Computed values

Br4Cl2Cs2Sn (space group I4/mmm) | SCAN (remark: doubtful: it includes the strain energy of another functional's geometry) | mixing energy relative to Cs2SnCl6 and Cs2SnBr6 in the Fm-3m structure 3.921 meV/atom